First-principles data

SnAs3 in Pmm2 by DFT (r2SCAN) → colour parameter L* 84, CIELAB a* 4, b* 0.00, C* value in CIELAB color space 4